Crystal & Symmetry & System & Functional & Remark & Result & experimental value \\
\hline
triclinic CuZn₂P₂O₈ & #2 & (001) slab, 18.4 Å thick film & r2SCAN & - & surface electron affinity (EA) 5.97 eV & - \\
monoclinic Cu₂Al₂TeSe₃ & #5 & (201̄) slab, outermost layer Se, subsurface Al, from the bulk band edges & HSE06 & - & surface electron affinity (EA) 3.80 eV & - \\
orthorhombic LiCaSb & #62 & (100) slab, outermost layer Ca, subsurface Li, from the bulk band edges & r2SCAN & - & surface electron affinity (EA) 1.00 eV & - \\
cubic Ba₄MnSn₃O₁₂ & #229 & (211) slab, outermost layer a half layer of O, subsurface Ba₂MnSnO₂, from the bulk band edges & r2SCAN+U & - & surface electron affinity (EA) 4.61 eV & - \\
tetragonal Mg₂CdZn₂Se₅ & #119 & (100) slab, 8.2 Å thick film & PBEsol+D3 & - & surface electron affinity (EA) 3.71 eV & - \\
orthorhombic SnP₄O₁₁ & #64 & (110) slab, outermost layer O (out of PO₂), subsurface PO (out of PO₂) and PO₂, from the bulk band edges & HSE06 & - & surface electron affinity (EA) 2.62 eV & - \\
Ga5P2As2Sb & C2 & (100) surface, 13.4 Å film & PBEsol+D3(BJ) & - & surface electron affinity (EA) 3.71 eV & - \\
tetragonal YBi(AsO₄)₂ & #119 & (110) slab, outermost layer 2 O, subsurface YAs, from the bulk band edges & r2SCAN & - & surface electron affinity (EA) 3.51 eV & - \\
tetragonal AgCuIn₂S₄ & #121 & (103) slab, outermost layer a half layer of Ag, subsurface S, from the bulk band edges & r2SCAN & - & surface electron affinity (EA) 5.01 eV & - \\
PKU-5 (Al4B6O15) & - & (11-20) surface, ending in O over B, from the bulk band edges & r2SCAN & - & surface electron affinity (EA) 1.87 eV & - \\
ZnAl2S4 & Fd-3m & (311) surface, ending in half a plane of Al over 3 S, from the bulk band edges & r2SCAN & - & surface electron affinity (EA) 3.92 eV & - \\
trigonal CsYSnCl₆ & #149 & (112̄0) slab, 3.6 Å thick film & MGGAC & - & surface electron affinity (EA) 3.22 eV & - \\
chromium sulfide chloride (CrSCl) & - & two-dimensional (2D) nanosheet, bilayer, 180° twist, Cl on top of Cl & HISS & doubtful & electron affinity (EA) 5.68 eV & - \\
monoclinic C₄H₄CdN₄O₆ & #14 & (100) slab, outermost layer a half layer of O, subsurface N, O, O, O, H, H, a half layer of O and H, from the bulk band edges & HSE06 & - & surface electron affinity (EA) 4.37 eV & - \\
monoclinic tin sesquisulfide (Sn₂S₃) & #11 & (100) slab, outermost layer S, subsurface SnS, from the bulk band edges & r2SCAN+rVV10 & - & surface electron affinity (EA) 4.73 eV & Sn2S3 (Pnma): surface electron affinity = 3.56 eV (single crystal, 300 K, XPS and IPES) \\
NaLa2IrO6 & P21/c & (11-3) surface, ending in O over 2 O, from the bulk band edges & r2SCAN & - & surface electron affinity (EA) 4.04 eV & - \\
monoclinic sodium orthoantimonate (Na₃SbO₄) & #13 & (011) slab, outermost layer O, subsurface 2 Na, from the bulk band edges & r2SCAN & - & surface electron affinity (EA) 2.12 eV & - \\
Bi3AlO6 & Cmc21 & (010) surface, ending in 2 O over O, from the bulk band edges & r2SCAN & - & surface electron affinity (EA) 3.26 eV & - \\
trigonal SrZn₂F₆ & #162 & (101̄0) slab, outermost layer 2 F, subsurface Zn, from the bulk band edges & HSE06 & - & surface electron affinity (EA) 2.23 eV & - \\
monoclinic aluminum sulfide (Al₂S₃) & #12 & (100) slab, 22.3 Å thick film & PBEsol & - & surface electron affinity (EA) 4.54 eV & - \\
orthorhombic Ca₄PNSe & #63 & (001) slab, outermost layer a half layer of Ca, subsurface Ca₂PNSe, from the bulk band edges & r2SCAN & - & surface electron affinity (EA) 0.85 eV & - \\
hexagonal CsY₂TlSe₄ & #187 & (112̄0) slab, 8.3 Å thick film & r2SCAN & - & surface electron affinity (EA) 2.22 eV & - \\
monoclinic rubidium tetrabromozincate (Rb₂ZnBr₄) & #14 & (001) slab, outermost layer Br, subsurface Rb, from the bulk band edges & r2SCAN+rVV10 & - & surface electron affinity (EA) 1.99 eV & - \\
trigonal GaAl₃P₃As & #156 & (112̄0) slab, 5.8 Å thick film & HISS & - & surface electron affinity (EA) 4.27 eV & - \\